| formula | space group | system | functional | remark | result |
|---|---|---|---|---|---|
| PtIn | P63/mmc | - | r2SCAN | - | Pt 5d partial density of states at the Fermi level per eV per Pt atom 0.14; In 5s partial density of states at the Fermi level per eV per In atom 0.085; In 5p partial density of states at the Fermi level per eV per In atom 0.31 |
| HgSb2Se2Cl2 | C2/m | - | HSE06 | - | theoretical band-gap energy 1.03 eV |
| rubidium trisulfide (100) covered by hafnium dodecaboride (110) | - | - | r2SCAN+rVV10 | this method failed a lab check: work of separation | work per unit area to separate the interface into two free surfaces 1.72 J/m2 |
| La2Mg3Co2 | C2/m | - | r2SCAN | - | net spin moment 0.00 μB per atom |
| AgW(PO4)2 | C2/m | - | HSE06 | - | theoretical Eg (direct) 1.84 eV |
| Nb3Ru | Cmcm | +3% biaxial strain in the (001) plane | r2SCAN+rVV10 | - | theoretical band-gap energy 0.00 eV |
| ordered Sn0.5Ge0.5Te | R3m | - | r2SCAN+rVV10 | - | avg. Bader vol. (Sn) 30.2 Å3; avg. Bader vol. (Ge) 21.2 Å3; avg. Bader vol. (Te) 36.7 Å3 |
| ordered Hg0.5Zn0.5S | I-42d | at 300 kelvin | r2SCAN | - | heat-carrier mean free path (median) 16 nm; median group velocity of heat-carrying phonons 1.7 km/s; median relaxation time τ of the heat carriers 11 ps |
| C13H19NO | Cc | - | r2SCAN+rVV10 | - | VB1–VB2 splitting 0.00 eV |
| Ni(SCN)2 | C2/m | - | r2SCAN+rVV10 | - | stiffness coefficient c11 175 GPa; stiffness coefficient c12 18.1 GPa; stiffness coefficient c13 9.5 GPa; stiffness coefficient c22 55.3 GPa; stiffness coefficient c23 12.5 GPa; stiffness coefficient c33 28.6 GPa |
| Mn2Co2NiPtAl2 | P-4m2 | - | r2SCAN | - | bare intraband plasma frequency ħω_p 5.08 eV; energy of the lowest-lying plasmon 16.85 eV; opaque-surface solar absorptance α_sol 49 %; T_lum (film thickness 10 nm) 24 %; hyperbolic bandwidth 0.00 eV; average imaginary part of the interband relative permittivity (800–2500 nm) 9.3 |
| Ta10Ga5GeC2 | Pmma | (011)-oriented surface | r2SCAN | - | vacuum work function 4.72 eV |
| NaGaTe2 | I4/mcm | - | r2SCAN+rVV10 | - | B0 27 GPa |
| Ca2AuAl7 | P-4m2 | - | r2SCAN | - | Ca 3d partial density of states at the Fermi level per eV per Ca atom 0.21; Au 5d partial density of states at the Fermi level per eV per Au atom 0.071; Al 3p partial density of states at the Fermi level per eV per Al atom 0.17 |
| ordered Hf0.5Zr0.5Ag | P4mm | - | r2SCAN+SOC | - | formation energy from the elements -0.12 eV per atom |
| ordered Cs0.5Rb0.5Se0.5S0.5 | P3m1 | - | r2SCAN with spin–orbit coupling | - | r2SCAN gap with SOC 1.42 eV |